Simulation summary

trigonal strontium tin tungsten oxide SrSnWO6 (space group No. 149) by HSE06 => cell volume V 130.7 Å³, number of formula units Z 1